Computed values

When monoclinic RbHg5Br11 (C2/m) is calculated with r²SCAN+rVV10, the energy above hull is 1 meV/atom, the cohesive energy is 1.95 eV/atom, the density is 6.09 g/cm³ and the formation energy with spin-orbit coupling is -0.718 eV/atom.
When hexagonal chromium dinitride (P63/mmc) is calculated with r²SCAN, the energy above hull is 235 meV/atom, the cohesive energy is 4.70 eV/atom and the density is 5.69 g/cm³.
We ran r²SCAN+rVV10 on orthorhombic KEuI3 (Cmcm) and found that its energy above hull is 5 meV/atom, its cohesive energy is 3.33 eV/atom, its density is 4.55 g/cm³ and its formation energy with spin-orbit coupling is -1.778 eV/atom.
We ran r²SCAN+U+rVV10 on monoclinic MnICl (P21/c) and found that its energy above hull is 19 meV/atom, its density is 4.09 g/cm³ and its formation energy with spin-orbit coupling is -1.213 eV/atom.
We ran r²SCAN on monoclinic Na3Sc2SbSe6 (C2/m) and found that its energy above hull is 12 meV/atom, its cohesive energy is 3.89 eV/atom, its density is 4.36 g/cm³ and its formation energy with spin-orbit coupling is -1.465 eV/atom.
When monoclinic CaLaMnFeO6 (Pc) is calculated with r²SCAN+U, the energy above hull is 0.0 meV/atom and the density is 5.66 g/cm³.
When KRa2BiO5 (Immm) is calculated with r²SCAN, the energy above hull is 10 meV/atom, the cohesive energy is 4.19 eV/atom, the density is 7.25 g/cm³ and the formation energy with spin-orbit coupling is -1.892 eV/atom.
When monoclinic Na3Fe2SnO6 (C2) is calculated with r²SCAN+U, the energy above hull is 1 meV/atom, the density is 4.86 g/cm³ and the formation energy with spin-orbit coupling is -1.835 eV/atom.
When monoclinic Cs2Cu2USe4 (C2/m) is calculated with r²SCAN+rVV10, the energy above hull is 0.0 meV/atom, the cohesive energy is 4.15 eV/atom and the density is 6.36 g/cm³.
We ran r²SCAN+rVV10 on orthorhombic Cs2AgP (Cmcm) and found that its energy above hull is 0.0 meV/atom, its cohesive energy is 2.51 eV/atom and its density is 4.97 g/cm³.
When tetragonal ScTiTaO6 (P42nm) is calculated with r²SCAN, the energy above hull is 28 meV/atom, the cohesive energy is 7.15 eV/atom, the density is 6.02 g/cm³ and the formation energy with spin-orbit coupling is -3.400 eV/atom.
When TlPaBr6 (R-3) is calculated with r²SCAN+rVV10, the energy above hull is 0.0 meV/atom, the cohesive energy is 3.70 eV/atom, the density is 5.21 g/cm³ and the formation energy with spin-orbit coupling is -1.426 eV/atom.
We ran r²SCAN+rVV10 on monoclinic Hg2In2PaI6 (C2/m) and found that its energy above hull is 97 meV/atom, its cohesive energy is 2.66 eV/atom, its density is 5.76 g/cm³ and its formation energy with spin-orbit coupling is -0.597 eV/atom.
When Na2Si2O5 (Pna21) is calculated with r²SCAN, the energy above hull is 0.0 meV/atom, the cohesive energy is 5.58 eV/atom and the density is 2.60 g/cm³. In the lab, Na2Si2O5 (natrosilite (β), P21/c) shows a density of 2.48 g/cm³ (measured specific gravity).
When orthorhombic Be4H7F (Pmn21) is calculated with r²SCAN, the energy above hull is 62 meV/atom, the cohesive energy is 3.16 eV/atom and the density is 0.97 g/cm³.
When rhombohedral K3PdRh3O8 (R-3m) is calculated with r²SCAN, the energy above hull is 10 meV/atom, the cohesive energy is 4.23 eV/atom and the density is 5.49 g/cm³.
When monoclinic RbNaTiO3 (C2/c) is calculated with r²SCAN, the energy above hull is 0.0 meV/atom, the cohesive energy is 5.17 eV/atom and the density is 3.80 g/cm³.
When triclinic BaTi10O20 (P-1) is calculated with r²SCAN+U, the energy above hull is 11 meV/atom and the density is 4.04 g/cm³.
We ran r²SCAN+U on MgCdCo2F8 (Cmmm) and found that its energy above hull is 26 meV/atom and its density is 4.57 g/cm³.
When orthorhombic Sr2BiInS5 (Cmc21) is calculated with r²SCAN+rVV10, the energy above hull is 0.0 meV/atom, the cohesive energy is 4.19 eV/atom, the density is 4.88 g/cm³ and the formation energy with spin-orbit coupling is -1.431 eV/atom.
We ran r²SCAN+rVV10 on monoclinic C8H5NO3 (P21/c) and found that its energy above hull is 441 meV/atom, its cohesive energy is 5.23 eV/atom and its density is 1.60 g/cm³.
When monoclinic Rb2Y2TiSe6 (C2/m) is calculated with r²SCAN+rVV10, the energy above hull is 49 meV/atom, the cohesive energy is 4.65 eV/atom and the density is 4.34 g/cm³.
We ran r²SCAN+U+rVV10 on monoclinic VBrF (C2/m) and found that its energy above hull is 82 meV/atom and its density is 4.28 g/cm³.
When La3CuGeS7 (P63) is calculated with r²SCAN, the energy above hull is 0.0 meV/atom, the cohesive energy is 5.16 eV/atom and the density is 4.69 g/cm³.
We ran r²SCAN on trigonal YInTeO6 (P312) and found that its energy above hull is 41 meV/atom, its cohesive energy is 5.01 eV/atom, its density is 5.98 g/cm³ and its formation energy with spin-orbit coupling is -2.135 eV/atom.
When monoclinic MnAl2Br2Cl6 (C2/m) is calculated with r²SCAN+U+rVV10, the energy above hull is 48 meV/atom and the density is 2.63 g/cm³.
We ran r²SCAN on 27R-carborundum and found that its energy above hull is 0.0 meV/atom, its cohesive energy is 6.44 eV/atom and its density is 3.22 g/cm³. In the lab, it shows a density of 3.21 g/cm³ (27R). In the lab, SiC (phase not stated) shows a cohesive energy of 6.34 eV per atom (bulk 3D crystal).
We ran r²SCAN on SrB2S4 (P21/c) and found that its energy above hull is 0.0 meV/atom, its cohesive energy is 4.81 eV/atom and its density is 2.97 g/cm³.
When triclinic V2O3F3 (P1) is calculated with r²SCAN+U, the energy above hull is 8 meV/atom and the density is 3.48 g/cm³.
When monoclinic Bi3FeCr2O12 (C2/c) is calculated with r²SCAN+U, the energy above hull is 0.0 meV/atom, the density is 6.75 g/cm³ and the formation energy with spin-orbit coupling is -1.523 eV/atom.
We ran r²SCAN+rVV10 on orthorhombic Cs2PbBr3Cl (Immm) and found that its energy above hull is 27 meV/atom, its cohesive energy is 3.20 eV/atom, its density is 4.22 g/cm³ and its formation energy with spin-orbit coupling is -1.669 eV/atom.
When CaBi2PdO6 (R3) is calculated with r²SCAN, the energy above hull is 58 meV/atom, the cohesive energy is 4.21 eV/atom, the density is 7.81 g/cm³ and the formation energy with spin-orbit coupling is -1.341 eV/atom.